Calculated properties

RuRhPt2Al4 [#99]; optB86b-vdW; density of states within about 0.2 eV of the Fermi level: 0.289 states/eV per atom
CsLaSnSe3 [#11]; r2SCAN meta-GGA; r2SCAN gap without the coupling: 1.26 eV
Hf2N2Se [#71]; HSE03; computed smallest direct gap: 2.699 eV
RbAgCu2Cl4 [#23]; r2SCAN+rVV10; electrons per atom (filled shells, Cl 3p): 5.6; band centre from the valence band top (filled shells, Cl 3p): -4.03 eV
MgAs2 [#98], sulfur substitutional on arsenic; r2SCAN with HSE06 band edges; emission width at 300 K (hole capture at charge 0): 0.43 eV
Mg2Ta2VO8 [#15]; HSE06 hybrid DFT; computed band gap: 2.6 eV
amorphous Ta61Mg39 oxide; r2SCAN+rVV10 (remark: a learned potential made the glass); electronic dielectric constant: 3.95; static dielectric constant: 17.2
Ag3PuI2Cl6 [#12]; r2SCAN+U; states at the Fermi level: 0.50 per eV per atom
GeV3OS4 [#2]; r2SCAN+rVV10; largest atomic moment: 1.83 μB; magnetisation: 0.00 T; size of the spin polarisation at Fermi level: 0.00 %; lead of parallel spins over the best other order: -69 meV per magnetic atom
CaHgGe [#194]; r2SCAN-L (remark: doubtful: it includes the strain energy of another functional's geometry); energy of formation: -0.4 eV per atom
NbV2B6 [#191]; r2SCAN meta-GGA; mean interband ε2 from 800 to 2500 nm: 41
Zn7P10 [Fdd2]; r2SCAN meta-GGA; electron density of states mass: 0.83 m_e; effective density of conduction states at 300 K: 1.9e+19 per cm³; distance to the next conduction band: 0.04 eV; hole mass: 1.1 m_e; hole density of states mass: 1.8 m_e; effective density of valence states at 300 K: 5.8e+19 per cm³
europium hafnate pyrochlore; r2SCAN meta-GGA; elastic constant (C11): 301 GPa; elastic constant (C12): 104 GPa; elastic constant (C44): 95.6 GPa
C20H24N2O6S2 [#2]; HSE06 hybrid DFT; computed band gap: 4.9 eV
Hf7SiO16 [#1], nickel interstitial; r2SCAN, against HSE06's band edges; defect's donor level, below the conduction-band bottom: 1.78 eV; defect's deepest level, from the nearer band edge: 3.01 eV
CrNbS5 [#11]; r2SCAN+rVV10; rms displacement at 298 K (S, a): 0.091 Å; rms displacement at 298 K (S, b): 0.084 Å; rms displacement at 298 K (S, c): 0.091 Å
a-Zr0.6Ta0.4O2.2/4H-SiC; r2SCAN with hybrid band edges (remark: a learned potential made the glass); hole barrier: 2.021 eV
Y2IrSi [#5]; r2SCAN meta-GGA; density of states within about 0.4 eV of the Fermi level: 0.669 states/eV per atom
Li3SnSiO4(BO3) [#11]; HSE06 hybrid DFT; computed band gap: 5.6 eV
In5As3Se3 [Pmm2]; r2SCAN+rVV10; highest phonon frequency: 248 cm-1; highest longitudinal phonon frequency at gamma: 248 cm-1; mean phonon frequency: 140 cm-1; Debye temperature of the mean phonon frequency: 268 K; widest phonon gap: 0 cm-1; zero point energy: 26.0 meV/atom
Nd2Ti2O5S2 [I4/mmm]; r2SCAN meta-GGA; volume: 16 Å³ per atom
Ti3GaO6 [#146]; MACE-MPA-0 (machine-learned potential); volume: 11 Å³ per atom
CaMg2CdO4 [#65]; WC; mean electron mass: 0.29 electron masses
YIr2Ge2 [#129]; r2SCAN+rVV10; volume: 18 Å³ per atom
K2LiGaF6 [#225], at 5 GPa; HSE06 hybrid DFT; computed band gap: 9.3 eV
CuGePS [R3m]; r2SCAN meta-GGA (remark: without LO-TO splitting); top optical phonon: 408 cm⁻¹
TlInSn2Bi2 [#6]; DFT (PBEsol); lattice constant a: 5.885 Å; lattice constant b: 3.395 Å; lattice constant c: 8.507 Å; density: 9.522 g/cm³; mean distance to the nearest neighbour: 3.363 Å
NaTl2InCl4 [#10]; r2SCAN+rVV10; field gradient Vzz (Na): 0.182 ×10²¹ V/m²; field gradient's asymmetry (Na): 0.53; quadrupole coupling size (Na): 0.458 MHz; highest NQR line (Na): 0.239 MHz; field gradient Vzz (In): -1.65 ×10²¹ V/m²; field gradient's asymmetry (In): 0.62
cesium hydrosulfide [#87]; r2SCAN+rVV10; rms displacement along one axis at 298 K (Cs): 0.155 Å; rms displacement along one axis at 298 K (H): 0.212 Å; rms displacement along one axis at 298 K (S): 0.153 Å
Sr3La2As4 [#63]; r2SCAN meta-GGA; volume: 33 Å³ per atom
Cu2MgSnS2Se2 [C2]; GAM; energy of formation: -0.4 eV per atom
ZrIrPtCu [#47]; r2SCAN meta-GGA; elastic constant (C44): 132 GPa; elastic constant (C55): 107 GPa; elastic constant (C66): 101 GPa